r2SCAN run on Mg2GeS4 in Pnma, T/K = 300 finished: 50% thermal conductivity accumulation frequency at 100 nm grain size = 68 1/cm, 90% thermal conductivity accumulation frequency at 100 nm grain size = 170 1/cm
r²SCAN+rVV10 run on VSe4 in C2/c, T/K = 300 finished: 50% thermal conductivity accumulation frequency at 100 nm grain size = 45 1/cm, 90% thermal conductivity accumulation frequency at 100 nm grain size = 87 1/cm
r²SCAN+U run on CaTaWO6 in P42nm, T/K = 600 finished: 50% thermal conductivity accumulation frequency at 100 nm grain size = 74 1/cm, 90% thermal conductivity accumulation frequency at 100 nm grain size = 259 1/cm
r2SCAN run on wurtzite boron monophosphide, T/K = 600 finished: 50% thermal conductivity accumulation frequency at 100 nm grain size = 266 1/cm, 90% thermal conductivity accumulation frequency at 100 nm grain size = 391 1/cm
r2SCAN run on PbFCl-type terbium oxide chloride, T/K = 300 finished: 50% thermal conductivity accumulation frequency at 100 nm grain size = 103 1/cm, 90% thermal conductivity accumulation frequency at 100 nm grain size = 436 1/cm
r²SCAN+rVV10 run on InGeS3 in C2/m, T/K = 300 finished: 50% thermal conductivity accumulation frequency at 100 nm grain size = 78 1/cm, 90% thermal conductivity accumulation frequency at 100 nm grain size = 189 1/cm